Q: What does PET-OMat-S (machine-learned potential) give for Sc3AuIn2 (P4/mmm)?
A: The frequency of the lowest Γ-point optical mode (negative values denote imaginary frequencies) is 57.49 cm^-1.

Q: What does r2SCAN+rVV10 shifted to the HSE06 gap give for K2NpSnSe4 (P2/m)?
A: The RI (long-wavelength limit) is 2.74, the electronic part of the relative permittivity (εel) is 7.48, the refractive index at a wavelength of 589 nm is 2.80, the static electronic birefringence is 0.625, the birefringence Δn at 589 nm is 0.631 and the direct absorption onset at α = 1 μm⁻¹ is 1.10 eV.